DFT-r2SCAN run on Pd₂Si (space group Pnma) finished: Pd 4d contribution to N(EF) in states per eV per Pd atom = 0.11, Si 3p contribution to N(EF) in states per eV per Si atom = 0.25
DFT-r2SCAN run on CoNi (space group P-3m1) finished: Co 3d contribution to N(EF) in states per eV per Co atom = 0.52, Ni 3d contribution to N(EF) in states per eV per Ni atom = 0.72
DFT-r2SCAN run on La2PdCuGe4 (space group Amm2) finished: La 5d contribution to N(EF) in states per eV per La atom = 0.39, La 4f contribution to N(EF) in states per eV per La atom = 0.083, Pd 4d contribution to N(EF) in states per eV per Pd atom = 0.24, Cu 3d contribution to N(EF) in states per eV per Cu atom = 0.12, Ge 4s contribution to N(EF) in states per eV per Ge atom = 0.051, Ge 4p contribution to N(EF) in states per eV per Ge atom = 0.26
DFT-r2SCAN run on Ga₃V₄Ta (space group Immm) finished: Ta 5d contribution to N(EF) in states per eV per Ta atom = 0.44, V 3d contribution to N(EF) in states per eV per V atom = 0.84, Ga 4s contribution to N(EF) in states per eV per Ga atom = 0.010, Ga 4p contribution to N(EF) in states per eV per Ga atom = 0.11
DFT-r2SCAN run on Ga₄Ni₂Ca₃ (space group C2/m) finished: Ca 3d contribution to N(EF) in states per eV per Ca atom = 0.33, Ni 3d contribution to N(EF) in states per eV per Ni atom = 0.47, Ga 4s contribution to N(EF) in states per eV per Ga atom = 0.042, Ga 4p contribution to N(EF) in states per eV per Ga atom = 0.48
DFT-r2SCAN run on Zn₂Cu₂Pd₇ (space group C2/m) finished: Pd 4d contribution to N(EF) in states per eV per Pd atom = 0.42, Cu 3d contribution to N(EF) in states per eV per Cu atom = 0.13, Zn 3d contribution to N(EF) in states per eV per Zn atom = 0.006
DFT-r2SCAN run on Hf6Sn2P (space group P-62m) finished: Hf 5d contribution to N(EF) in states per eV per Hf atom = 0.44, Sn 5s contribution to N(EF) in states per eV per Sn atom = 0.004, Sn 5p contribution to N(EF) in states per eV per Sn atom = 0.10, P 3p contribution to N(EF) in states per eV per P atom = 0.043
DFT-r2SCAN run on FeMo₂W (space group Cmm2) finished: W 5d contribution to N(EF) in states per eV per W atom = 0.44, Mo 4d contribution to N(EF) in states per eV per Mo atom = 0.47, Fe 3d contribution to N(EF) in states per eV per Fe atom = 0.44
DFT-r2SCAN run on Al₂RhRu (space group P4/mmm) finished: Ru 4d contribution to N(EF) in states per eV per Ru atom = 0.55, Rh 4d contribution to N(EF) in states per eV per Rh atom = 0.28, Al 3p contribution to N(EF) in states per eV per Al atom = 0.12
DFT-r2SCAN run on La2CeN3 (space group C2/c) finished: La 5d contribution to N(EF) in states per eV per La atom = 0.32, La 4f contribution to N(EF) in states per eV per La atom = 0.035, Ce 5d contribution to N(EF) in states per eV per Ce atom = 0.18, Ce 4f contribution to N(EF) in states per eV per Ce atom = 2.41, N 2p contribution to N(EF) in states per eV per N atom = 0.036
DFT-r2SCAN run on IrLuK₂O₆ (space group Fm3̄m) finished: Lu 5d contribution to N(EF) in states per eV per Lu atom = 0.068, Lu 4f contribution to N(EF) in states per eV per Lu atom = 0.055, Ir 5d contribution to N(EF) in states per eV per Ir atom = 1.60, O 2p contribution to N(EF) in states per eV per O atom = 0.48
DFT-r2SCAN run on GaIn₃Pd₄Sr₂ (space group P4̄m2) finished: Sr 4d contribution to N(EF) in states per eV per Sr atom = 0.45, Pd 4d contribution to N(EF) in states per eV per Pd atom = 0.21, In 5s contribution to N(EF) in states per eV per In atom = 0.080, In 5p contribution to N(EF) in states per eV per In atom = 0.56, Ga 4s contribution to N(EF) in states per eV per Ga atom = 0.050, Ga 4p contribution to N(EF) in states per eV per Ga atom = 0.60
DFT-r2SCAN run on MoWY₂C₃ (space group Cm) finished: Y 4d contribution to N(EF) in states per eV per Y atom = 0.41, W 5d contribution to N(EF) in states per eV per W atom = 0.53, Mo 4d contribution to N(EF) in states per eV per Mo atom = 0.79, C 2p contribution to N(EF) in states per eV per C atom = 0.12
DFT-r2SCAN run on TaVCo (space group Amm2) finished: Ta 5d contribution to N(EF) in states per eV per Ta atom = 0.68, V 3d contribution to N(EF) in states per eV per V atom = 0.89, Co 3d contribution to N(EF) in states per eV per Co atom = 0.79
DFT-r2SCAN run on FePd8Zn2 (space group Immm) finished: Fe 3d contribution to N(EF) in states per eV per Fe atom = 0.65, Pd 4d contribution to N(EF) in states per eV per Pd atom = 0.45, Zn 3d contribution to N(EF) in states per eV per Zn atom = 0.009
DFT-r2SCAN run on ScPdCuZn (space group F-43m) finished: Sc 3d contribution to N(EF) in states per eV per Sc atom = 0.89, Pd 4d contribution to N(EF) in states per eV per Pd atom = 0.16, Cu 3d contribution to N(EF) in states per eV per Cu atom = 0.093, Zn 3d contribution to N(EF) in states per eV per Zn atom = 0.008